Computed values

Q: What does r²SCAN+rVV10 give for C₅H₁₁NO₂S in P2₁?
A: The nearest neighbours (H–N) is 1.03 Å, the nearest neighbours (C–H) is 1.09 Å, the nearest neighbours (C–O) is 1.25 Å and the nearest neighbours (C–S) is 1.80 Å.